Q: What does PBEsol+DMFT at 600 K with a fixed double counting give for B₄CoMn₃ (space group Pm, #6)?
A: The magnetic-ion contribution to the states at the poorer edge of the DMFT gap (0 if there is no gap or a wide band sets it) is 0.00 % and the electronic heat capacity coefficient by DMFT is 62.96 mJ/(mol K²).

Q: What does PBEsol+DMFT at 600 K with a fixed double counting give for B₃Fe (space group P2₁/m, #11) (double counting: fixed, bands: pbesol, kelvin: 600)?
A: The magnetic-ion contribution to the states at the poorer edge of the DMFT gap (0 if there is no gap or a wide band sets it) is 0.00 % and the electronic heat capacity coefficient by DMFT is 5.6 mJ/(mol K²).

Task: estimate the PBEsol+DMFT at 600 K with a fixed double counting result for V3In2C (space group P4132).
Answer: magnetic-ion contribution to the states at the poorer edge of the DMFT gap (0 if there is no gap or a wide band sets it) 0.00 % and electronic heat capacity coefficient by DMFT 13.62 mJ/(mol K²)

Q: What does PBEsol+DMFT at 600 K with a fixed double counting give for CrFe₂V₃ (space group P4/mmm, #123) (double counting: fixed, bands: pbesol, kelvin: 600)?
A: The magnetic-ion contribution to the states at the poorer edge of the DMFT gap (0 if there is no gap or a wide band sets it) is 0.00 % and the electronic heat capacity coefficient by DMFT is 34.2 mJ/(mol K²).

Task: estimate the r²SCAN+DMFT at 600 K with a fixed double counting result for Fe₃SbSn₆ (space group C2/m, #12) (double counting: fixed, bands: r2scan, kelvin: 600).
Answer: magnetic-ion contribution to the states at the poorer edge of the DMFT gap (0 if there is no gap or a wide band sets it) 0.00 % and electronic heat capacity coefficient by DMFT 37 mJ/(mol K²)

Task: estimate the r²SCAN+DMFT at 600 K with a fixed double counting result for CoNi₅Si₃ (space group Pnma, #62).
Answer: magnetic-ion contribution to the states at the poorer edge of the DMFT gap (0 if there is no gap or a wide band sets it) 0.00 % and electronic heat capacity coefficient by DMFT 7.2 mJ/(mol K²)

Task: estimate the PBEsol+DMFT at 600 K with a fixed double counting result for In₂N₂TaTi₃ (space group P3m1, #156).
Answer: magnetic-ion contribution to the states at the poorer edge of the DMFT gap (0 if there is no gap or a wide band sets it) 0.00 % and electronic heat capacity coefficient by DMFT 12.24 mJ/(mol K²)

Task: estimate the r²SCAN+DMFT at 600 K with a fixed double counting result for CoNi₂Ta (space group Pmmn, #59) (double counting: fixed, bands: r2scan, kelvin: 600).
Answer: magnetic-ion contribution to the states at the poorer edge of the DMFT gap (0 if there is no gap or a wide band sets it) 0.00 % and electronic heat capacity coefficient by DMFT 5.44 mJ/(mol K²)

Task: estimate the PBEsol+DMFT at 600 K with a fixed double counting result for Ti₃Zr (space group P6₃/mmc, #194).
Answer: magnetic-ion contribution to the states at the poorer edge of the DMFT gap (0 if there is no gap or a wide band sets it) 0.00 % and electronic heat capacity coefficient by DMFT 13.76 mJ/(mol K²)

Task: estimate the r²SCAN+DMFT at 600 K with a fixed double counting result for Al₈Co₂Fe₂Hf (space group C2/m, #12) (double counting: fixed, bands: r2scan, kelvin: 600).
Answer: magnetic-ion contribution to the states at the poorer edge of the DMFT gap (0 if there is no gap or a wide band sets it) 0.00 % and electronic heat capacity coefficient by DMFT 78 mJ/(mol K²)

Q: What does PBEsol+DMFT at 600 K with a fixed double counting give for orthorhombic PdSi?
A: The magnetic-ion contribution to the states at the poorer edge of the DMFT gap (0 if there is no gap or a wide band sets it) is 0.00 % and the electronic heat capacity coefficient by DMFT is 1.12 mJ/(mol K²).

Task: estimate the r²SCAN+DMFT at 600 K with a fixed double counting result for C₅TaTi₅ (space group C2/m, #12).
Answer: magnetic-ion contribution to the states at the poorer edge of the DMFT gap (0 if there is no gap or a wide band sets it) 0.00 % and electronic heat capacity coefficient by DMFT 9 mJ/(mol K²)